DFT results

With r²SCAN, we obtain for the 3C-SiC (100)–Nb interface an interface energy E_int of 1.33 J/m².
With r²SCAN, we obtain for the ZnS (110)–Ni3B interface an interface energy E_int of 1.45 J/m².
Calculations on the ZnS (001)–MoSi2 interface with r²SCAN yield an interface energy E_int of 2.01 J/m².
Calculations on the F-terminated diamond (100)–VB interface with r²SCAN yield an interface energy E_int of -0.80 J/m².
With r²SCAN, we obtain for K on ZnSe(110) an interface energy E_int of -1.83 J/m².
With r²SCAN, we obtain for the 4H-SiC (000-1)–V2Ga5 interface an interface energy E_int of 1.71 J/m².
With r²SCAN, we obtain for the Ge (111)–Ca5Ag3 interface an interface energy E_int of -0.25 J/m².
With r²SCAN, we obtain for the AlGaN2 (000-1)–HfB2 interface an interface energy E_int of 0.11 J/m².
With r²SCAN, we obtain for the H-terminated diamond (100)–LaGe interface an interface energy E_int of 1.34 J/m².
Calculations on the Ge (111)–NbPd3 interface with r²SCAN yield an interface energy E_int of 0.18 J/m².
Calculations on the BAs (001)–LaS interface with r²SCAN yield an interface energy E_int of 0.47 J/m².
With r²SCAN, we obtain for PdCoO2 on diamond(001) an interface energy E_int of 2.27 J/m².
Calculations on Tm on GaP(001) with r²SCAN yield an interface energy E_int of -3.23 J/m².
Calculations on the InGaAs2 (001)–Zr5Si3 interface with r²SCAN yield an interface energy E_int of 0.03 J/m².
Calculations on the In2AsP (110)–NbSi2 interface with r²SCAN yield an interface energy E_int of 1.43 J/m².
With r²SCAN, we obtain for the AlAs (110)–Mo3P interface an interface energy E_int of 1.32 J/m².
With r²SCAN, we obtain for the SiGe (110)–ZrMo2 interface an interface energy E_int of 0.08 J/m².
With r²SCAN, we obtain for the ZnTe (001)–ScSi interface an interface energy E_int of -0.421 J/m².
Calculations on the AlGaAs2 (001)–LaGa2 interface with r²SCAN yield an interface energy E_int of 0.37 J/m².
Calculations on the ZnO (0001)–Ru2Si interface with r²SCAN yield an interface energy E_int of 1.48 J/m².
With r²SCAN, we obtain for Cr3Ge on InGaAs2(001) an interface energy E_int of 1.65 J/m².
Calculations on MoAl5 on AlN(0001) with r²SCAN yield an interface energy E_int of 1.82 J/m².
Calculations on CaSi on AlGaSb2(001) with r²SCAN yield an interface energy E_int of -0.18 J/m².
With r²SCAN, we obtain for the 4H-SiC (0001)–Sc3RuC4 interface an interface energy E_int of 1.63 J/m².
With r²SCAN, we obtain for ZrGe on Si(110) an interface energy E_int of -0.193 J/m².
With r²SCAN, we obtain for the 3C-SiC (110)–YRh2 interface an interface energy E_int of 1.56 J/m².
Calculations on ZrIr3 on AlSb(001) with r²SCAN yield an interface energy E_int of 0.80 J/m².
With r²SCAN, we obtain for CoSi2 on Si(110), with segregated Pd an interface energy E_int of 0.69 J/m².
With r²SCAN, we obtain for the AlGaN2 (0001)–ZrGe interface an interface energy E_int of 1.11 J/m².
With r²SCAN, we obtain for the GaAs (100)–WIr3 interface an interface energy E_int of 1.62 J/m².
With r²SCAN, we obtain for the Si (100)–ZrSi2 interface, with Li segregated at the interface an interface energy E_int of 0.85 J/m².